First-principles data

Q: What does PBE+D3(BJ) give for rhombohedral InGaSe2Te in #160?
A: The volume of the conventional unit cell (hexagonal axes) is 367.0 Å³ and the number of formula units Z is 3.

Q: What does HISS+SOC give for tetragonal Ca5Ga4Sn in #123?
A: The conventional cell volume is 255.8 Å³ and the number of formula units Z is 1.

Q: What does SevenNet-0 (machine-learned potential) give for rhombohedral Ti4WC4N in #166?
A: The volume of the unit cell (hexagonal axes, 30 atoms) is 304.6 Å³.

Q: What does DFT (PBEsol) give for rhombohedral Li2SbNbO6 in #148?
A: The unit-cell volume (hexagonal axes, Z = 3) is 316.0 Å³ and the volume per atom is 10.53 Å³.

Task: estimate the r2SCAN meta-GGA result for tetragonal CrMoCo8 in #83 (remark: doubtful).
Answer: unit cell volume (Z = 1) 114.8 Å³

Q: What does B1WC give for TlAuI2 in C2/m?
A: The unit cell volume (8 atoms) is 317.7 Å³ and the volume per atom is 39.71 Å³.

Q: What does DFT (PBEsol) give for paraelectric lithium tantalate?
A: The unit-cell volume (hexagonal axes) is 315.7 Å³ and the number of atoms in the cell is 30.

Task: estimate the DFT-LDA result for rhombohedral Ga2Al2PSb3 in #160.
Answer: unit-cell volume (hexagonal axes) 624.4 Å³ and number of atoms in the cell 24